DFT results

Compound, Space group, Method, Result
monoclinic AlPoI, "P2_1/c, #14", r2SCAN+rVV10, unit cell volume 447.7 Å³; number of formula units Z 4
zinc-blende ZnTe, -, GGA-PBE, unit cell volume (8 atoms) 236.0 Å³
rock-salt SrO, Fm-3m, GGA-PBE, unit cell volume (8 atoms) 139.5 Å³
tetragonal TlLa2MgN, "P4/mmm, #123", GGA-PBEsol, cell volume (5 atoms) 116.1 Å³